First-principles data

- CrBa2N3 (Cmce): HSE06 hybrid DFT computed band gap E_g 1.08 eV
- Pd2LiSi (Fm-3m): AM05 computed band gap E_g 0.00 eV